Simulation summary

| Crystal | Space group | Case | Method | Remark | Result |
|---|---|---|---|---|---|
| LaYO₂Te | I4mm | hole carriers | r2SCAN with spin–orbit coupling | - | Seebeck coefficient at 900 K (doping 1e+18 per cm³) 767 μV/K; Seebeck coefficient at 900 K (doping 1e+19 per cm³) 569 μV/K; Seebeck coefficient at 900 K (doping 1e+20 per cm³) 371 μV/K; Seebeck coefficient at 900 K (doping 1e+21 per cm³) 174 μV/K |
| Zn₂SnGeP₄ | I4̄ | conduction-band electrons | HSE06 with spin–orbit coupling | - | Seebeck coefficient at 900 K (doping 1e+18 per cm³) -693 μV/K; Seebeck coefficient at 900 K (doping 1e+19 per cm³) -496 μV/K; Seebeck coefficient at 900 K (doping 1e+20 per cm³) -308 μV/K; Seebeck coefficient at 900 K (doping 1e+21 per cm³) -148 μV/K |
| InNb₃O₉ | P2₁ | hole carriers | HSE06 with spin–orbit coupling | The holes are so heavy that they may hop rather than move in bands, which the calculation assumes | Seebeck coefficient at 900 K (doping 1e+18 per cm³) 868 μV/K; Seebeck coefficient at 900 K (doping 1e+19 per cm³) 670 μV/K; Seebeck coefficient at 900 K (doping 1e+20 per cm³) 471 μV/K; Seebeck coefficient at 900 K (doping 1e+21 per cm³) 274 μV/K |
| SrTa₂N₄ | Cmcm | hole carriers | r2SCAN with spin–orbit coupling | The undoped crystal's own electrons and holes change the coefficient by 10 μV/K or more up to 10¹⁸ per cm³ at 600 K and up to 10¹⁹ at 900 K, and the second set's often at heavier doping and lower temperature too. Those values, of which some even have their sign reversed, hang on the gap, and on giving electrons and holes the same relaxation time. r2SCAN usually makes a gap too narrow. HSE06 gives these bands a gap of 1.15 eV | Seebeck coefficient at 900 K (doping 1e+18 per cm³) -149 μV/K; Seebeck coefficient at 900 K (doping 1e+19 per cm³) 269 μV/K; Seebeck coefficient at 900 K (doping 1e+20 per cm³) 382 μV/K; Seebeck coefficient at 900 K (doping 1e+21 per cm³) 195 μV/K |
| SrMgZnF₆ | P3̄1c | hole carriers | r2SCAN with spin–orbit coupling | The holes are so heavy that they may hop rather than move in bands, which the calculation assumes | Seebeck coefficient at 900 K (doping 1e+18 per cm³) 899 μV/K; Seebeck coefficient at 900 K (doping 1e+19 per cm³) 700 μV/K; Seebeck coefficient at 900 K (doping 1e+20 per cm³) 502 μV/K; Seebeck coefficient at 900 K (doping 1e+21 per cm³) 302 μV/K |
| trigonal magnesium bismuthide | - | hole carriers | r2SCAN with spin–orbit coupling | The undoped crystal's own electrons and holes change the coefficient by 10 μV/K or more up to 10²⁰ per cm³ at 300 K, up to 10²⁰ at 600 K and up to 10²⁰ at 900 K, and the second set's often at heavier doping and lower temperature too. Those values, of which some even have their sign reversed, hang on the overlap, and on giving electrons and holes the same relaxation time. r2SCAN can close a real gap. HSE06 gives these bands no gap | Seebeck coefficient at 900 K (doping 1e+18 per cm³) -90 μV/K; Seebeck coefficient at 900 K (doping 1e+19 per cm³) -88 μV/K; Seebeck coefficient at 900 K (doping 1e+20 per cm³) -56 μV/K; Seebeck coefficient at 900 K (doping 1e+21 per cm³) 66 μV/K |
| Mg₃MoN₄ | Pmn2₁ | hole carriers | r2SCAN with spin–orbit coupling | - | Seebeck coefficient at 900 K (doping 1e+18 per cm³) 856 μV/K; Seebeck coefficient at 900 K (doping 1e+19 per cm³) 658 μV/K; Seebeck coefficient at 900 K (doping 1e+20 per cm³) 460 μV/K; Seebeck coefficient at 900 K (doping 1e+21 per cm³) 265 μV/K |
| Al₂SiSe | I4̄2d | hole carriers | HSE06 with spin–orbit coupling | - | Seebeck coefficient at 900 K (doping 1e+18 per cm³) 762 μV/K; Seebeck coefficient at 900 K (doping 1e+19 per cm³) 564 μV/K; Seebeck coefficient at 900 K (doping 1e+20 per cm³) 367 μV/K; Seebeck coefficient at 900 K (doping 1e+21 per cm³) 177 μV/K |
| Y6WO12 | R-3 | holes | HSE06 with spin–orbit coupling | - | Seebeck coefficient at 900 K (doping 1e+18 per cm³) 849 μV/K; Seebeck coefficient at 900 K (doping 1e+19 per cm³) 651 μV/K; Seebeck coefficient at 900 K (doping 1e+20 per cm³) 452 μV/K; Seebeck coefficient at 900 K (doping 1e+21 per cm³) 252 μV/K |
| cadmium sulfide | R3m | hole carriers | HSE06 with spin–orbit coupling | - | Seebeck coefficient at 900 K (doping 1e+18 per cm³) 729 μV/K; Seebeck coefficient at 900 K (doping 1e+19 per cm³) 531 μV/K; Seebeck coefficient at 900 K (doping 1e+21 per cm³) 153 μV/K |
| Cs2NaErCl6 | Fm-3m | holes | HSE | - | Seebeck coefficient at 900 K (doping 1e+18 per cm³) 838 μV/K; Seebeck coefficient at 900 K (doping 1e+19 per cm³) 639 μV/K; Seebeck coefficient at 900 K (doping 1e+20 per cm³) 441 μV/K; Seebeck coefficient at 900 K (doping 1e+21 per cm³) 243 μV/K |
| rock salt lead telluride | - | hole carriers | HSE06 with spin–orbit coupling | - | Seebeck coefficient at 900 K (doping 1e+18 per cm³) 3 μV/K; Seebeck coefficient at 900 K (doping 1e+19 per cm³) 155 μV/K; Seebeck coefficient at 900 K (doping 1e+20 per cm³) 280 μV/K; Seebeck coefficient at 900 K (doping 1e+21 per cm³) 138 μV/K |